First-principles data

[r²SCAN] CuFe3S5 (space group Cc): total spin moment = 0.00 μB per formula unit
[OFR2] CN3Zr4 (space group #166): total spin moment = 0.00 μB per formula unit
[optB86b-vdW] spinel cadmium chromium selenide: total spin moment = 6.00 μB per formula unit
[r²SCAN+U+rVV10] O3-cobalt dioxide: total spin moment = 0.00 μB per formula unit
[r²SCAN] Cd3MnS4 (space group Pmm2): total spin moment = 0.00 μB per formula unit
[r²SCAN+D4] Nb2O13Te4 (space group #14): total spin moment = 0.00 μB per formula unit
[r²SCAN] NZnZr2 (space group #194): total spin moment = 0.00 μB per formula unit
[r²SCAN] B5Ca3La3O15 (space group #186): total spin moment = 0.00 μB per formula unit
[r²SCANh] rutile stannic oxide: total spin moment = 0.00 μB per formula unit
[r²SCAN+U] Mn2ScNbO6 (space group R3): total spin moment = 0.00 μB per formula unit
[r²SCAN+rVV10] Br2Cl2Pb (space group #12): total spin moment = 0.00 μB per formula unit
[AM05] pyrite-type ruthenium(IV) oxide: total spin moment = 0.00 μB per formula unit
[r²SCAN] K2LiO4V (space group #12): total spin moment = 0.00 μB per formula unit
[r²SCAN] AsSc4Te3 (space group #65): total spin moment = 0.00 μB per formula unit
[r²SCAN] Sc6Ni2Zn (space group Immm): total spin moment = 0.00 μB per formula unit
[r²SCAN] Ba3Fe2Mn2O8 (space group #1): total spin moment = 0.00 μB per formula unit
[r²SCAN] Sc4Hf2TaWOs8 (space group P4/mmm): total spin moment = 0.00 μB per formula unit
[PBEsol+SOC] SnV3C2Ge2 (space group Pmm2) (remark: another spin order may be lower): total spin moment = 1.21 μB per formula unit
[r²SCAN] lead(II) bromide (space group #225): total spin moment = 0.00 μB per formula unit
[HSE06] lithium cyanate (space group #160): total spin moment = 0.00 μB per formula unit
[r²SCAN+rVV10] PuBr2Cl4 (space group C2/m): total spin moment = 4.00 μB per formula unit
[PBEsol+SOC] FeY3Zn2 (space group #123) (remark: another spin order may be lower): total spin moment = 1.15 μB per formula unit
[r²SCAN] Co3PdNi6 (space group P21/m) (remark: another spin order may be lower): total spin moment = 10.24 μB per formula unit
[r²SCAN+U] CrMgO12P3Ti (space group #161) (remark: the magnetic order is undecided): total spin moment = 3.00 μB per formula unit
[r²SCAN+rVV10] CeNa3Se6Y2 (space group #12): total spin moment = 1.00 μB per formula unit
[r²SCAN] Co3Mn4Ni (space group #139): total spin moment = 17.14 μB per formula unit
[r²SCAN] HfS4V (space group #7) (remark: another spin order may be lower): total spin moment = 1.00 μB per formula unit
[PBEsol] BeFe4SiV2 (space group #123): total spin moment = 0.00 μB per formula unit
[r²SCAN] CuS4Ta2 (space group #26): total spin moment = 0.00 μB per formula unit
[r²SCAN+U+rVV10] AgBa6Ca2La6O36W6 (space group #2) (remark: the magnetic order is undecided): total spin moment = 1.00 μB per formula unit
[MVS] MnSb4 (space group #69): total spin moment = 0.00 μB per formula unit
[r²SCAN] Sc2Cr3Si4 (space group P41212): total spin moment = 0.00 μB per formula unit